{"compound": "rhombohedral Mg-Rh-Al compound Mg3Rh4Al", "space_group": "R-3m, #166", "method": "DFT-r2SCAN", "C11 [GPa]": 255, "C12 [GPa]": 97.7, "C13 [GPa]": 90.4, "C33 [GPa]": 262, "C44 [GPa]": 74.3, "C14 [GPa]": -6.7}